Calculated properties

We ran PBEsol on the (101̄0) surface plane of CdCa₂O₃ [P3̄m1] (5.9 Å film) and found that its surface electron affinity is 3.16 eV.